Simulation summary

## tetragonal Ba₂Lu₂O₅ (P4/mmm), electrons
HSE06 + spin-orbit coupling results
max. power factor/τ (T = 300 K): 3.4 ×10¹⁰ W/(m K² s)
max. power factor/τ (T = 600 K): 9.3 ×10¹⁰ W/(m K² s)
max. power factor/τ (T = 900 K): 17 ×10¹⁰ W/(m K² s)

## triclinic La₄O₂₂Si₄V₅ (P1̄)
HSE results
calculated smallest direct band-gap energy Eg,dir: 1.33 eV

## tetragonal Br₄CdLi₂ (P4̄2m)
GGA-PBEsol results
Debye temperature (elastic): 132.1 K

## TaS (P-6m2)
r²SCAN results
energy width ΔE of the transparent range above the lowest plasmon resonance: 0.00 eV
hyperbolic window width ΔE: 0.00 eV
C* value in CIELAB colour space: 17
lightness L*: 62
red–green coordinate a*: 12
color coordinate b*: -12

## rhombohedral CoMn₃V₂ (R3̄m)
OFR2 results
remark: doubtful: it includes the strain energy of another functional's geometry
enthalpy of formation: -0.1 eV atom⁻¹

## CsNO3 (Pmmn)
r²SCAN results
average high-frequency dielectric constant: 2.404
direction-averaged n(0): 1.550
measured: CsNO3 (hexagonal, P31): refractive index = 1.55

## orthorhombic Ag₂LiO₄V (Cmce)
r²SCAN results
calculated smallest direct band-gap energy Eg,dir: 1.93 eV

## rhombohedral CaMg₂NpO₆ (R3)
r²SCAN shifted to the HSE06 gap results
refractive index at 589 nm (E ⊥ c): 2.00
refractive index nc at 589 nm: 1.98